Computed values

Within r²SCAN, LiPd2Ni9 in P-3m1 (on the lattice of LiPd2Cu9) is found to have a lowest zone-center optical phonon frequency (negative if imaginary) of 95.93 1/cm.